Simulation summary

| Compound | Symmetry | Case | Method | Remark | Result | experimental value |
|---|---|---|---|---|---|---|
| monoclinic Ir3Zn | C2/m, no. 12 | - | r2SCAN | - | absorption cross section per unit volume of a small sphere in water from 400 to 700 nm 10 μm²/μm³; absorption cross section per unit volume of a small sphere in water from 700 to 1350 nm 2.6 μm²/μm³ | - |
| monoclinic CoNiAl5 | Cm, no. 8 | - | PBEsol | - | min. optical phonon freq. at Γ (imag. as negative) 102.0 cm-1 | - |
| Ba4CaHf3O12 | Im-3m | - | HSE06 | - | largest magnitude of the magnetisation integrated over one O-centred atomic sphere 0.28 μ_B | - |
| monoclinic ScZr5 | Cm, no. 8 | - | r2SCAN | - | bulk modulus 88 GPa | - |
| tetragonal Sr3LaFe4C4 | I4mm, no. 107 | - | r2SCAN | - | heat of formation 0.02 eV per atom | - |
| monoclinic Mn3Pd6Bi (001) | C2/m, no. 12 | - | RPBE | - | H adsorption energy (RPBE) -0.14 eV | - |
| monoclinic AgCo(SeO4)2 | C2/m, no. 12 | - | r2SCAN+U and HSE06 | - | ν of the strongest IR band 774 cm-1; intensity of the strongest IR band 1886 km/mol; sum of IR intensities 6838 km/mol; highest polar LO phonon frequency 918 cm-1 | - |
| orthorhombic Ba6Ag5Ga | Immm, no. 71 | - | r2SCAN | - | principal EFG component V_zz at the Ga site 0.95 ×10²¹ V/m²; quadrupole asymmetry parameter for gallium 0.45; Ga NQCC (absolute value) 3.92 MHz; highest Ga NQR frequency 2.02 MHz | - |
| Sr5(PO4)3F | P63/m | at 300 K | r2SCAN | - | lattice contribution to the thermal conductivity 1.4 W/(m·K); isotopically pure lattice thermal conductivity 1.4 W/(m·K); lattice thermal conductivity κ_L for 100 nm grains 1.2 W/(m·K); phonon thermal diffusivity 0.65 mm²/s; constant-volume heat capacity 2.09 MJ/(m³ K); heat-capacity-weighted phonon–phonon linewidth in per cent of frequency 5.1 | thermal conductivity = 2 W/(m K) (undoped) |
| CaCl2-type PtO2 | - | - | r2SCAN | without LO-TO splitting | highest Γ-point phonon frequency 712 cm-1 | PtO2 (α, P-3m1): highest zone-centre phonon = 560 cm⁻¹ (Eg, highest of Raman-active modes only, Raman scattering) |
| CaLaMnNbO6 | Pc | - | r2SCAN+U | - | mean Ca Bader volume 11.9 Å3; mean La Bader volume 17.7 Å3; mean Mn Bader volume 9.5 Å3; mean Nb Bader volume 8.8 Å3; mean O Bader volume 13.4 Å3 | - |
| triclinic Na6Hf2O7 | P-1, no. 2 | - | r2SCAN shifted to the HSE06 gap | - | lowest photon energy with direct absorption coefficient α_dir ≥ 1 μm⁻¹ 4.58 eV; theoretical excess of the optical onset over the energy gap 0.08 eV; lowest photon energy with direct absorption coefficient α_dir ≥ 10 μm⁻¹ 5.21 eV; optical absorption coefficient for vertical transitions at a wavelength of 589 nm 0.00 per μm; ideal solar cell efficiency for a 0.5 μm thick absorber with direct absorption only 0.0 % | - |
| cubic CsYbBr3 | Pm-3m, no. 221 | CB electrons | HSE06+SOC | - | Seebeck coefficient (1e+18 cm⁻³ doping, 900 K) -492 uV/K; Seebeck coefficient (1e+19 cm⁻³ doping, 900 K) -297 uV/K; Seebeck coefficient (1e+20 cm⁻³ doping, 900 K) -130 uV/K | - |
| tetragonal KMnAs | P4/nmm, no. 129 | - | r2SCAN+rVV10 | - | net magnetization 0.00 μB per atom | - |
| rhombohedral RbAcSeS | R3m, no. 160 | - | r2SCAN+rVV10 | - | theoretical minimum direct energy gap 3.24 eV; theoretical electronic band gap E_g with SOC included 3.00 eV | - |
| NbCo6Ga5 | Cmmm | - | r2SCAN | - | shear modulus G 87.3 GPa; elastic modulus 225 GPa; Poisson's ratio (μ) 0.29; crystal density 9.02 g/cm3; bulk modulus under hydrostatic loading 179 GPa; elastic anisotropy (universal index) 0.43 | - |